{"formula": "rhombohedral Na6CoBr6Cl2", "sg": "R-3m", "xc": "r2SCAN+U+rVV10", "Bader volume averaged over Na sites [Å3]": 9.3, "Bader volume averaged over Co sites [Å3]": 11.9, "Bader volume averaged over Br sites [Å3]": 39.1, "Bader volume averaged over Cl sites [Å3]": 36.1}
{"formula": "orthorhombic Cu2NiGeO4", "sg": "Fmm2", "xc": "r2SCAN+U", "Bader volume averaged over Cu sites [Å3]": 12.6, "Bader volume averaged over Ni sites [Å3]": 10.9, "Bader volume averaged over Ge sites [Å3]": 7.7, "Bader volume averaged over O sites [Å3]": 12.2}
{"formula": "orthorhombic La6Ni2Al", "sg": "Immm", "xc": "DFT-r2SCAN", "Bader volume averaged over La sites [Å3]": 29.5, "Bader volume averaged over Ni sites [Å3]": 24.1, "Bader volume averaged over Al sites [Å3]": 36.0}
{"formula": "monoclinic Ba8MgZn2", "sg": "C2/m", "xc": "DFT-r2SCAN", "Bader volume averaged over Ba sites [Å3]": 42.7, "Bader volume averaged over Mg sites [Å3]": 67.4, "Bader volume averaged over Zn sites [Å3]": 54.7}
{"formula": "hexagonal CoAl6Ge2", "sg": "P-62m", "xc": "DFT-r2SCAN", "Bader volume averaged over Co sites [Å3]": 30.9, "Bader volume averaged over Al sites [Å3]": 9.0, "Bader volume averaged over Ge sites [Å3]": 28.3}
{"formula": "monoclinic K2SiSeS2", "sg": "C2/m", "xc": "r2SCAN+rVV10", "Bader volume averaged over K sites [Å3]": 22.1, "Bader volume averaged over Si sites [Å3]": 6.6, "Bader volume averaged over Se sites [Å3]": 43.8, "Bader volume averaged over S sites [Å3]": 36.5}
{"formula": "monoclinic Pt8AuB5", "sg": "C2/m", "xc": "DFT-r2SCAN", "Bader volume averaged over Pt sites [Å3]": 16.6, "Bader volume averaged over Au sites [Å3]": 19.3, "Bader volume averaged over B sites [Å3]": 6.0}
{"formula": "tetragonal Ca2AgZn4Al3", "sg": "P-4m2", "xc": "DFT-r2SCAN", "Bader volume averaged over Ca sites [Å3]": 14.7, "Bader volume averaged over Ag sites [Å3]": 23.6, "Bader volume averaged over Zn sites [Å3]": 23.2, "Bader volume averaged over Al sites [Å3]": 16.5}
{"formula": "rhombohedral K4Y3ScTe8", "sg": "R-3m", "xc": "r2SCAN+rVV10", "Bader volume averaged over K sites [Å3]": 22.2, "Bader volume averaged over Y sites [Å3]": 16.5, "Bader volume averaged over Sc sites [Å3]": 12.4, "Bader volume averaged over Te sites [Å3]": 49.7}
{"formula": "tetragonal ordered ZrGe0.5Si0.5Te", "sg": "P-4m2", "xc": "r2SCAN+rVV10", "Bader volume averaged over Zr sites [Å3]": 14.7, "Bader volume averaged over Ge sites [Å3]": 20.0, "Bader volume averaged over Si sites [Å3]": 19.2, "Bader volume averaged over Te sites [Å3]": 33.5}
{"formula": "monoclinic Ca2LaPd4Ga2", "sg": "C2/m", "xc": "DFT-r2SCAN", "Bader volume averaged over Ca sites [Å3]": 14.4, "Bader volume averaged over La sites [Å3]": 23.1, "Bader volume averaged over Pd sites [Å3]": 24.8, "Bader volume averaged over Ga sites [Å3]": 19.9}
{"formula": "Y6As2TeSe3", "sg": "C2/m", "xc": "r2SCAN+rVV10", "Bader volume averaged over Y sites [Å3]": 16.1, "Bader volume averaged over As sites [Å3]": 33.3, "Bader volume averaged over Te sites [Å3]": 37.7, "Bader volume averaged over Se sites [Å3]": 32.4}